Task: estimate the HSE result for amorphous Ge27As15Se31.3Te26.7 (remark: a learned potential made the glass).
Answer: calculated energy gap excluding band tails 1.653 eV